Crystal & Space group & Functional & Result \\
\hline
Al3La3Ni2 & No. 63 & r²SCAN & average Bader volume of La 24.8 Å3; average Bader volume of Ni 24.6 Å3; average Bader volume of Al 19.0 Å3 \\
CHfSbZr & No. 187 & r²SCAN & average Bader volume of Hf 13.4 Å3; average Bader volume of Zr 13.9 Å3; average Bader volume of C 15.2 Å3; average Bader volume of Sb 28.3 Å3 \\